DFT (r2SCAN) run on Rh4SnTe3 (space group P63/mmc, hexagonal) finished: conventional cell volume = 314.7 Å³, number of formula units Z = 2, volume per atom = 19.67 Å³
PET-OMat-S (machine-learned potential) run on FeNiO2 (space group Fd-3m, cubic) (remark: not the ground state) finished: conventional cell volume = 640.3 Å³, number of formula units Z = 16
hybrid DFT (HSE06) run on Pb6STe5 (space group P-3m1, trigonal) finished: conventional cell volume (Z = 1) = 397.6 Å³, volume per atom = 33.14 Å³
PET-OMAD-S (machine-learned potential) run on BaSr2Mg (space group P4mm) finished: conventional cell volume (4 atoms) = 182.3 Å³, volume per atom = 45.58 Å³
PET-OMAD-S (machine-learned potential) run on NiAs-type PdSb finished: conventional cell volume (Z = 2) = 80.68 Å³
DFT (PBEsol) run on LiTiNO (space group P-6m2) finished: conventional cell volume = 39.62 Å³, number of formula units Z = 1
vdW-DF2 run on B2 RhGa (space group Pm-3m) finished: conventional cell volume (2 atoms) = 30.82 Å³
r2SCAN+rVV10 run on Mn2SiTe4 (space group P-4m2) finished: conventional cell volume (7 atoms) = 207.2 Å³